Calculated properties

According to DFT-r2SCAN, In2GaAlSb4 (No. 8) has a unit-cell volume of 514.4 Å³, a number of formula units Z of 2 and a volume per atom of 32.15 Å³.

At the OFR2 level, YPd5Sn (No. 123) shows a unit-cell volume of 123.7 Å³ and a number of atoms in the cell of 7.

At the DFT-r2SCAN level, Sc3TiGa4 (No. 51) shows a unit-cell volume of 286.2 Å³ and a number of formula units Z of 2.

At the r2SCAN+D3(BJ) level, Hf3S5Se (No. 8) shows a unit-cell volume of 409.2 Å³ and a number of atoms in the cell of 18.